First-principles data

* Dy<sub>2</sub>ReB<sub>6</sub> [Pbam, no. 55]: r2SCAN meta-GGA average Bader volume of Dy 13.5 Å3, average Bader volume of Re 15.4 Å3, average Bader volume of B 9.1 Å3
* CuC<sub>10</sub>N<sub>2</sub>H<sub>6</sub>I<sub>4</sub>Cl<sub>2</sub> [P-1, no. 2]: r²SCAN+rVV10 average Bader volume of Cu 11.9 Å3, average Bader volume of C 10.4 Å3, average Bader volume of N 11.8 Å3, average Bader volume of H 6.1 Å3, average Bader volume of I 43.5 Å3, average Bader volume of Cl 33.2 Å3
* KCdSb [Pnma, no. 62]: r²SCAN+rVV10 average Bader volume of K 21.2 Å3, average Bader volume of Cd 25.8 Å3, average Bader volume of Sb 42.1 Å3
* BaCa<sub>5</sub>Te<sub>6</sub> [C2/m, no. 12]: r²SCAN+rVV10 average Bader volume of Ba 27.2 Å3, average Bader volume of Ca 15.1 Å3, average Bader volume of Te 50.5 Å3
* ScPdZn [P-62m, no. 189]: r2SCAN meta-GGA average Bader volume of Sc 11.3 Å3, average Bader volume of Pd 23.3 Å3, average Bader volume of Zn 16.8 Å3
* Ta4Ga2N [Pbam]: r2SCAN meta-GGA average Bader volume of Ta 16.0 Å3, average Bader volume of Ga 17.1 Å3, average Bader volume of N 9.9 Å3
* Cu<sub>2</sub>FeO<sub>4</sub> [I4<sub>1</sub>/amd, no. 141]: r²SCAN+U average Bader volume of Cu 8.9 Å3, average Bader volume of Fe 9.7 Å3, average Bader volume of O 12.3 Å3
* Ba3PtBi3 [C2/m]: r²SCAN+rVV10 average Bader volume of Ba 30.0 Å3, average Bader volume of Pt 30.0 Å3, average Bader volume of Bi 43.8 Å3
* SrCa<sub>3</sub>Pd<sub>2</sub> [C2/m, no. 12]: r²SCAN+rVV10 average Bader volume of Sr 25.1 Å3, average Bader volume of Ca 28.6 Å3, average Bader volume of Pd 39.5 Å3
* C8H32Mg2N2O24 [P-1]: r²SCAN+rVV10 average Bader volume of N 13.8 Å3, average Bader volume of H 1.9 Å3, average Bader volume of Mg 4.6 Å3, average Bader volume of C 6.4 Å3, average Bader volume of O 17.9 Å3
* Ti<sub>2</sub>CrSi<sub>6</sub> [C222, no. 21]: r2SCAN meta-GGA average Bader volume of Ti 9.4 Å3, average Bader volume of Cr 10.8 Å3, average Bader volume of Si 14.8 Å3
* Li<sub>2</sub>EuGeS<sub>4</sub> [I-42m, no. 121]: r2SCAN meta-GGA average Bader volume of Li 3.8 Å3, average Bader volume of Eu 20.7 Å3, average Bader volume of Ge 12.1 Å3, average Bader volume of S 31.0 Å3
* Cu<sub>2</sub>Nb<sub>3</sub>S<sub>6</sub> [P3m1, no. 156]: r²SCAN+rVV10 average Bader volume of Cu 12.5 Å3, average Bader volume of Nb 13.1 Å3, average Bader volume of S 21.0 Å3
* V<sub>2</sub>Rh<sub>6</sub>Ir [C2/m, no. 12]: r2SCAN meta-GGA average Bader volume of V 9.1 Å3, average Bader volume of Rh 14.7 Å3, average Bader volume of Ir 16.1 Å3
* Gd<sub>3</sub>Si<sub>6</sub>N<sub>11</sub> [P4bm, no. 100]: r2SCAN meta-GGA average Bader volume of Gd 15.4 Å3, average Bader volume of Si 3.1 Å3, average Bader volume of N 16.0 Å3
* Y<sub>2</sub>Fe<sub>17</sub>C<sub>2</sub> [C2/m, no. 12]: r2SCAN meta-GGA average Bader volume of Y 14.3 Å3, average Bader volume of Fe 12.9 Å3, average Bader volume of C 10.7 Å3